Task: estimate the PBEsol + SOC result for NiIr2 (Immm).
Answer: phonon energy below which half of the resistivity at 77 K lies 18 meV

Q: What does r2SCAN give for BaAg2Ge2 (I4/mmm)?
A: The phonon energy below which half of the resistivity at 77 K lies is 9.7 meV.